Simulation summary

Task: estimate the HSE06+D3 result for In3SeF7 (P3m1).
Answer: unit cell volume (Z = 1) 234.8 Å³

Task: estimate the r2SCAN meta-GGA result for europium ytterbium copper antimonide (EuYbCu2Sb2) (P-3m1).
Answer: unit cell volume 140.8 Å³ and number of formula units Z 1

Q: What does DFT (PBE) give for bismuth iron oxide (BiFeO3) (R3c) (remark: not the ground state; doubtful)?
A: The unit cell volume (hexagonal axes, Z = 6) is 372.9 Å³ and the volume per atom is 12.43 Å³.

Q: What does DFT-LDA give for titanium vanadium germanide (TiVGe4) (F222)?
A: The unit cell volume (Z = 4) is 347.8 Å³.

Q: What does MEAM (force field) give for intermetallic CoFe (Imma)?
A: The unit cell volume is 92.45 Å³ and the number of atoms in the cell is 8.

Task: estimate the SG4 result for calcium rhodium aluminum silicide (CaRhAl4Si2) (P4/mmm).
Answer: unit cell volume 140.5 Å³ and number of atoms in the cell 8

Task: estimate the spline MEAM (force field) result for hexagonal diamond Si.
Answer: unit cell volume (4 atoms) 80.27 Å³

Q: What does EAM (force field) give for intermetallic AgCuAl2 (P4/mmm) (remark: doubtful: it relaxed to a cell whose proportions differ from the given one's by over 8%)?
A: The unit cell volume is 62.75 Å³ and the number of formula units Z is 1.

Task: estimate the SevenNet-l3i5 (machine-learned potential) result for CsHO (Pnma).
Answer: unit cell volume (Z = 4) 249.8 Å³

Q: What does r²SCAN+rVV10 give for C4H9NOS2 (P-1)?
A: The unit cell volume is 328.1 Å³, the number of formula units Z is 2 and the volume per atom is 9.650 Å³.

Task: estimate the GAM result for La6As2PSb3 (C2/m).
Answer: unit cell volume (Z = 2) 798.1 Å³ and volume per atom 33.26 Å³

Task: estimate the DFT (PBEsol) result for Sc2Ni4Pt4ZnAu (Pmm2).
Answer: unit cell volume (12 atoms) 174.5 Å³ and volume per atom 14.54 Å³